Formula, Symmetry, Method, Result
RbCaF3, P4/mbm, r²SCAN, cell volume (Z = 2) 175.2 Å³
CaAuZn2Si, I4mm, PET-OMAD-S (machine-learned potential), conventional cell volume 182.3 Å³; number of formula units Z 2; volume per atom 18.23 Å³